First-principles data

When tetragonal V3Ag2 (space group I4/mmm, no. 139) is calculated with HSE06, the unit-cell volume (10 atoms) is 149.9 Å³. We ran SevenNet-0 (machine-learned potential) on cubic ZnSc2N2F2 (space group F-43m, no. 216) and found that its cell volume is 774.4 Å³, its number of formula units Z is 8 and its volume per atom is 13.83 Å³. When rhombohedral CsYTl2I6 (space group R3, no. 146) is calculated with PET-OMat-S (machine-learned potential), the unit cell volume (hexagonal axes) is 1567 Å³, the number of atoms in the cell is 30 and the volume per atom is 52.24 Å³. We ran r2SCAN on zincblende MgTe and found that its unit cell volume is 269.6 Å³, its number of atoms in the cell is 8 and its volume per atom is 33.70 Å³. We ran MACE-MPA-0 (machine-learned potential) on rhombohedral Eu2GaAl3 (space group R-3m, no. 166) and found that its volume of the unit cell (hexagonal axes) is 391.6 Å³ and its number of formula units Z is 3. When rhombohedral PbLi6Sc (space group R-3m, no. 166) is calculated with PET-OMat-S (machine-learned potential), the unit-cell volume (hexagonal axes, 24 atoms) is 474.1 Å³ and the volume per atom is 19.75 Å³. We ran PET-OMat-S (machine-learned potential) on cubic Tl2RhF6 (space group Fm-3m, no. 225) and found that its unit cell volume is 665.9 Å³, its number of atoms in the cell is 36 and its volume per atom is 18.50 Å³. When tetragonal ZrMnSn (space group P4/nmm, no. 129) is calculated with r2SCAN, the cell volume V is 122.7 Å³, the number of atoms in the cell is 6 and the volume per atom is 20.45 Å³.